Simulation summary

We ran DFT (LDA) on EuAuSb (P63/mmc) and found that its magnetic moment is 7.0 μB/formula unit.